[DFT-r2SCAN] orthorhombic AuGeS (Amm2): plasma frequency = 4.97 eV, rms Fermi velocity = 7.50 ×10⁵ m/s, resistivity times mean free path = 16.3 ×10⁻¹⁶ Ω m², lowest plasma frequency = 3.33 eV, highest plasma frequency = 6.01 eV, resistivity times mean free path along best axis = 11.8 ×10⁻¹⁶ Ω m²
[DFT-r2SCAN] trigonal Ru2Sr4O9 (P321): formation energy = -2.32 eV per atom